DFT results

Crystal & Space group & Method & Result \\
\hline
ordered Hf$_{0.5}$Ti$_{0.5}$Ta$_7$ & No. 65 & r2SCAN meta-GGA & volume of the conventional unit cell 582.1 Å³; number of atoms in the cell 32 \\
A15 Nb3Pb & Pm-3n & revTPSS & unit cell volume (Z = 2) 150.6 Å³ \\
Ti$_3$MoSi$_2$ & No. 42 & PET-MAD-S 1.6 (machine-learned potential) & volume of the unit cell 361.6 Å³; number of formula units Z 4 \\
Ca$_2$SO & No. 123 & DFT (PBEsol) & unit cell volume (4 atoms) 74.01 Å³; volume per atom 18.50 Å³ \\
CsAgSi2 & P42/mmc & vdW-DF2 & volume of the conventional unit cell (8 atoms) 413.8 Å³ \\
Sc2PtGe & P21/m & r2SCAN meta-GGA & unit-cell volume (Z = 2) 152.7 Å³ \\
NaLaZr$_2$O$_6$ & No. 44 & r2SCAN meta-GGA & cell volume (20 atoms) 270.4 Å³ \\
BaCoAlO$_4$ & No. 6 & r²SCAN+U & unit cell volume (Z = 2) 212.8 Å³; volume per atom 15.20 Å³ \\